r²SCAN predicts that layered perovskite MgRb<sub>2</sub>F<sub>4</sub> has an energy above hull of 0.0 meV/atom, a cohesive energy of 4.33 eV/atom and a density of 3.98 g/cm³.